First-principles data

CsLaNi₃Hf₂Te₆ (space group P31m, No. 157) by r2SCAN => formation energy -1.0 eV/atom
Sr₃Al₂O₆ (tristrontium aluminate) (space group I4/mmm, No. 139), p-type carriers by HSE06 + SOC => Seebeck coefficient at 600 K (doping 1e+18 per cm³) 637 μV/K, Seebeck coefficient at 600 K (doping 1e+19 per cm³) 439 μV/K, Seebeck coefficient at 600 K (doping 1e+20 per cm³) 246 μV/K, Seebeck coefficient at 600 K (doping 1e+21 per cm³) 89 μV/K
marcasite-type iron diphosphide (space group Pnnm, No. 58), V(Fe) by r²SCAN with HSE06 band edges (remark: further charges may be stable) => zero phonon line (electron capture at charge +1) 0.90 eV, relaxation energy (electron capture at charge +1) 0.17 eV, mean phonon energy (electron capture at charge +1) 46 meV, lower bound on the Huang Rhys factor (electron capture at charge +1) 3.8, classical barrier to nonradiative capture (electron capture at charge +1) 0.76 eV, emission peak if radiative (electron capture at charge +1) 0.73 eV
SrCa₄P₈ (space group C2/m, No. 12), O(P), 8j position, fractional coordinates 0.22, 0.35, 0.73, at the defect's most favourable allowed chemical potentials by r²SCAN with HSE06 band edges => formation energy with Fermi level at valence band top (charge +1) 0.43 eV, formation energy with Fermi level at valence band top (charge 0) 1.91 eV, formation energy with Fermi level at valence band top (charge -1) 2.77 eV
BaAg₂BiS₄ (space group I4̄2m, No. 121) by r²SCAN+rVV10 => interband ε2 (3 eV) 8.0, interband ε2 (5 eV) 6.2
Zr₆CuZn₅ (space group Immm, No. 71) by r2SCAN => mean Bader charge (Zr) 1.12 e, mean Bader charge (Cu) -1.18 e, mean Bader charge (Zn) -1.11 e
LiCuIn₂Te₂Se₂ (space group Fmm2, No. 42) by PBEsol => volume 28 Å³/atom
Be3Zn4S5Se2 (space group R3m) by HSE06 => lattice constant a 3.724 Å, lattice constant c 64.39 Å, density 3.909 g/cm³, mean distance to the nearest neighbour 2.233 Å, shortest distance from Be to its first shell of neighbours 2.084 Å, longest distance from Be to its first shell of neighbours 2.273 Å
MnFe₅ (space group Cm, No. 8) by r2SCAN => states at the Fermi level per eV per atom of its element (Mn 3d) 0.36, states at the Fermi level per eV per atom of its element (Fe 3d) 0.60
AgAuCl₄ (silver tetrachloroaurate) (space group C2/c, No. 15), (1 0 0) slab, terminated by Cl over Cl and AgAu by r²SCAN+rVV10 => outer atoms move out from slab middle (Cl) -0.01 Å
LaCu₃Rh₄O₁₂ (space group Im3̄, No. 204) by r2SCAN => energy above hull 0.0 meV/atom, cohesive energy 4.84 eV/atom, density 7.50 g/cm³
NbVMo (space group Imma) by r2SCAN => colour CIELAB (L*) 83, colour CIELAB (a*) -1, colour CIELAB (b*) 1, colour CIELAB (C*) 1
YMn₂O₅ (space group Pbam, No. 55) by r²SCAN+U shifted to the HSE06 gap => refractive index at long wavelengths 2.25, electronic permittivity 5.08, refractive index at 589 nm 2.35, birefringence at long wavelengths 0.169, birefringence at 589 nm 0.183, Abbe number 17
Ba₂Ca₃Bi₄ (space group P2₁/c, No. 14) by r²SCAN+rVV10 => electron mass (at 7° from the normal to the bc plane) 0.59 m_e, electron mass (at 7° from c) 1.1 m_e, electron mass (along b) 1.4 m_e
FeZn (space group P4/mmm, No. 123) by r2SCAN => log moment slope with log volume 0.60, hydrostatic bulk modulus 139 GPa
Ga₄SnO₇ (space group Pmn2₁, No. 31) by r2SCAN => largest longitudinal e 1.02 C/m², largest longitudinal d 15.3 pC/N, largest shear d 14.6 pC/N, size of hydrostatic d 14.4 pC/N, largest longitudinal g 204 mV m/N, largest thickness coupling k2 20.5 %